When CaTiTeO6(11-22) (space group #149) (outermost layer O, subsurface 2 O, from the bulk band edges) is calculated with DFT-HSE06, the surface electron affinity is 4.4 eV.

We ran DFT-HSE06 on Au2Sb3Xe2F19(0 1 0) (space group #2) (outermost layer half a layer of F, subsurface Xe, from the bulk band edges) and found that its surface electron affinity is 7.0 eV.

We ran HISS on Ba4N2HBr(11-20) (space group #166) (10.0 Å film) and found that its surface electron affinity is 1.1 eV.

We ran r²SCAN+rVV10 on In2Se2S(1 0 1) (space group #109) (outermost layer half a layer of In, subsurface 3 Se, from the bulk band edges) and found that its surface electron affinity is 3.7 eV.

We ran DFT-HSE06 on Ba7In2Se6F8(1 0 0) (space group #12) (outermost layer Se, subsurface Se, BaIn, Ba, F, F and Se, from the bulk band edges) and found that its surface electron affinity is 4.3 eV.

When BaSrCuO3(0 0 1) (space group #12) (outermost layer Ba, subsurface O, from the bulk band edges) is calculated with DFT-HSE06 (remark: The ionisation energy lies outside the usual range, so it may be wrong), the surface electron affinity is -0.2 eV.